Computed values

AlZnRh2 (#51) | r2SCAN meta-GGA | shear modulus: 103 GPa | Young's modulus: 264 GPa | Poisson ratio: 0.28 | density: 9.37 g/cm³ | hydrostatic bulk modulus: 205 GPa | universal anisotropy index: 0.16
AgAu5Bi (P4/mmm) | r2SCAN meta-GGA | shear modulus: 18.1 GPa | Young's modulus: 51.4 GPa | Poisson ratio: 0.42 | density: 15.2 g/cm³ | hydrostatic bulk modulus: 106 GPa | universal anisotropy index: 1.4